DFT results

We ran r2SCAN+rVV10 on monoclinic C8H4O6U (C2/c) and found that its electrons per atom (filled shells, C 2p) is 2.6, its band centre from the valence band top (filled shells, C 2p) is -4.45 eV, its electrons per atom (filled shells, O 2p) is 4.5 and its band centre from the valence band top (filled shells, O 2p) is -3.11 eV.